Calculated properties

crystal; space group; functional; ε′(633 nm); imaginary part of the relative permittivity at 633 nm
Y2MgSe; R-3m; r2SCAN+rVV10; 2.3; 17
BaIrIn6; P4/mmm; DFT-r2SCAN; -0.62; 21
Ag2Au8Si; Imm2; DFT-r2SCAN; -16; 11
Ru2Rh3; C2/m; DFT-r2SCAN; -36; 43
CaLa5Au6; Immm; DFT-r2SCAN; -7.5; 16
Ba2EuO4; I4/mmm; DFT-r2SCAN; 6.7; 2.0
ScMg12; I4/mmm; DFT-r2SCAN; -27; 24
TiV5Ir2; P-4m2; DFT-r2SCAN; -8.3; 40
Ta2V3Mn; P63/mmc; DFT-r2SCAN; 6.1; 37
Ti2WB6; P6/mmm; DFT-r2SCAN; -8.3; 18
PdPtAuIn; F-43m; DFT-r2SCAN; -7.1; 11
La3Ni3Al; Cmcm; DFT-r2SCAN; -5.0; 22
Sr2CuSn6; Amm2; DFT-r2SCAN; -3.5; 18
NiAuO2; P63/mmc; r2SCAN+U; 0.96; 3.5
Ba2Pd4Bi3Sb; P-4m2; r2SCAN+rVV10; -4.6; 8.6
Y2Ni2Ga7Ge; I4mm; DFT-r2SCAN; 0.36; 31
Mg3Ag2Ga4; C2/m; DFT-r2SCAN; -6.1; 32
Ca2Pt3Ga4Si; P-4m2; DFT-r2SCAN; -7.0; 17
Mg2Ni21P6; Fm-3m; DFT-r2SCAN; -6.0; 18
Mg3Rh3In; R-3m; DFT-r2SCAN; -4.4; 22
MgRuGe; Pnma; DFT-r2SCAN; -2.1; 19
LaNb2Ga4; I4/mmm; DFT-r2SCAN; 11; 20
MnCr2AsO8; Cmmm; r2SCAN+U; 5.9; 0.70
HfPt5As; P4/mmm; DFT-r2SCAN; 13; 26
Pd5CuAs; P4/mmm; DFT-r2SCAN; -3.3; 16
Pd2Zn3; R-3m; DFT-r2SCAN; -11; 14
Ca2Rh4CuSb3; P-4m2; DFT-r2SCAN; -3.5; 13
La6In5Ga; Cmmm; DFT-r2SCAN; -2.1; 22
LaRu4Sb12; Im-3; DFT-r2SCAN; 22; 23
Ho2RhSi3; P63/mmc; DFT-r2SCAN; 3.4; 23
Zr3NiPdAuZn3; P-6; DFT-r2SCAN; -0.86; 31
Y3AlN2; P63/mmc; DFT-r2SCAN; -3.1; 10